## InRu₄Zr₃ (Im3̄m), spin-orbit: if heavy
r²SCAN with the coupling to phonons results
r2SCAN electronic specific heat coefficient γ, including any spin-orbit correction: 6.72 mJ/(mol K²)

## Co2VGa (Fm-3m)
r²SCAN results
absorption cross section per unit volume of a small sphere in water from 400 to 700 nm: 6.8 μm²/μm³
absorption cross section per unit volume of a small sphere in water from 700 to 1350 nm: 1.7 μm²/μm³

## Mo₄WNb (Cmmm)
r²SCAN results
density of states at the Fermi energy: 0.46 per eV per atom

## C₈H₁₂N₂O₄ (P1̄)
r²SCAN+rVV10 results
E_hull: 180 meV/atom
cohesion energy: 4.66 eV per atom
theoretical density: 1.45 g cm⁻³

## Al₈Fe₁₇Ta₇ (Fm3̄m)
r²SCAN results
calculated electronic band gap: 0.00 eV

## V2PtGe (P4/mmm)
r²SCAN results
mean net atomic charge of V from Bader analysis: 0.92 e
mean net atomic charge of Pt from Bader analysis: -1.53 e
mean net atomic charge of Ge from Bader analysis: -0.32 e

## CeBaK₂S₄ (Imma)
r²SCAN+rVV10 results
Ba-site V_zz: -10.2 ×10²¹ V/m²
EFG asymmetry (Ba): 0.76
Ba NQCC (absolute value): 58.2 MHz
highest ν_NQR(Ba): 31.8 MHz
Ce-site V_zz: 10.4 ×10²¹ V/m²
EFG asymmetry (Ce): 0.93

## NbCrN/CdZnTe₂(001) interface
r²SCAN with HSE06 band edges results
remark: this method failed its lab check
electron injection barrier: 0.35 eV
hole injection barrier: 1.12 eV

## NiCo₂Ti₃P₆O₂₄ (R3)
r²SCAN+U results
Ni-site V_zz: 0.62 ×10²¹ V/m²
EFG asymmetry (Ni): 0.45
Ni NQCC (absolute value): 2.44 MHz
highest ν_NQR(Ni): 1.26 MHz

## AgCrO4 (P-1)
Boltzmann equation in r²SCAN+U results
relative contribution of phonon coherences to the lattice thermal conductivity at room temperature (BTE, r2SCAN+U): 11.05 %
mean relative phonon linewidth at room temperature (r2SCAN+U): 3.2 %

## rhombohedral Ga₂O₃(0001) on a hexagonal WSe₂(0001) substrate
r²SCAN+rVV10 with HSE06 band edges results
valence band discontinuity ΔE_v (positive if higher in Ga₂O₃): -2.19 eV
conduction band discontinuity ΔE_c (positive if higher in Ga₂O₃): 1.03 eV

## Al₃Ba₃N₅ (P1̄)
r²SCAN results
incompressibility: 102 GPa

## AlRaH₅ (Pna2₁)
r²SCAN results
conduction-band density-of-states effective mass: 1.6 mₑ
300 K effective density of conduction-band states N_C: 4.9e+19 per cm³
splitting between the lowest and second-lowest conduction bands: 0.00 eV
m_h*: 0.82 mₑ
hole DOS effective mass: 1.3 mₑ
valence band effective density of states N_v at room temperature: 3.8e+19 per cm³

## Lu2AuCu (Pmc21)
r²SCAN results
incompressibility: 91 GPa

## BaHfP2O8 (C2/m), -0.75% uniaxial strain along [001]
HSE06+BSE results
binding energy of the first direct exciton: 1.348 eV
optical gap (lowest bright exciton): 5.708 eV
refractive index at 589 nm including excitonic effects: 1.780

## MgNi₂O₅ (Cmcm), (001) surface plane, O termination above Ni
r²SCAN results
WF: 5.55 eV

## NbCaSi₂O₇ (C2), for T = 300 K
r²SCAN results
κ_L,a: 4.2 W/m·K
lattice thermal conductivity along [010]: 3.1 W/m·K
lattice thermal conductivity along the c axis: 4.7 W/m·K

## Na₃ScP₂O₈ (C2/m)
r²SCAN results
mean net atomic charge of Na from Bader analysis: 0.89 e
mean net atomic charge of Sc from Bader analysis: 2.20 e
mean net atomic charge of P from Bader analysis: 3.87 e
mean net atomic charge of O from Bader analysis: -1.58 e

## AuTaZr₂ (Pmmm)
r²SCAN results
colour parameter L*: 81
a*: 0.00
b* (CIELAB color): 6
CIE 1976 a,b chroma: 6

## Ba2SrAu3O6 (C2/m)
r²SCAN results
mean Ba–neighbor distance (6 nearest neighbors): 2.669 Å
mean Sr–neighbor distance (6 nearest neighbors): 2.518 Å

## glassy Si₀.₅₃B₀.₁₉Y₀.₁₈Zr₀.₁O₁.₈₂
r²SCAN with HSE06's shift results
remark: a learned potential made the glass
calculated band gap energy by the Tauc method: 6.12 eV
refractive index at a wavelength of 633 nm: 1.642

## LaFBr2 (P63/mmc), +1.5% uniaxial strain along [11-20]
HSE06+D3 results
remark: without LO-TO splitting
ω_max(Γ): 302 cm-1

## Sn₂Ag₂Y (I4/mmm)
r²SCAN results
mean net atomic charge of Y from Bader analysis: 1.66 e
mean net atomic charge of Ag from Bader analysis: -0.30 e
mean net atomic charge of Sn from Bader analysis: -0.53 e

## Ta₂ZrB₆ (P6/mmm)
r²SCAN results
density of states at the Fermi energy including spin-orbit interaction: 0.24 per eV per atom
E_coh (SOC): 7.23 eV per atom